Simulation summary

* Pt3InSb2 (Cmcm, No. 63): r2SCAN average Pt Bader charge -0.78 e, average In Bader charge 0.89 e, average Sb Bader charge 0.72 e
* Cd2AsI (I-42d, No. 122), on the lattice of Cd2AsBr: PBEsol lowest zone-center optical phonon frequency (negative if imaginary) 13.77 cm-1
* CsHoZnTe3 (Cmcm), at 300 K: r2SCAN+rVV10 lattice thermal conductivity 1.2 W m-1 K-1, isotopically pure lattice thermal conductivity 1.2 W m-1 K-1, lattice thermal conductivity at a grain size of 100 nm 0.93 W m-1 K-1, phonon thermal diffusivity D_ph 1.0 mm²/s, isochoric heat capacity Cv 1.15 MJ/(m³ K), heat-capacity-weighted anharmonic linewidth-to-frequency ratio in percent 2.2
* TiNb2CN2 (P-3m1, No. 164): PBEsol bulk elastic modulus 312 GPa